Calculated properties

formula  symmetry  functional  electron effective mass mn* (density of states) [m_e]  effective density of states in the conduction band at 300 K [cm⁻³]  E(next same-spin CB) − E(lowest CB) [eV]  exchange splitting between the conduction band minima of the two spin channels [eV]  valence-band hole effective mass [m_e]  mdh* [m_e]
lacunar spinel Mo4AlS8  No. 216  r2SCAN meta-GGA  4.0  2e+20  1.21  1.05  4.7  5.1